1. AgTe4Se7 [Cm, No. 8]: r2SCAN+rVV10 resistivity × MFP, worst axis 120 ×10⁻¹⁶ Ω m²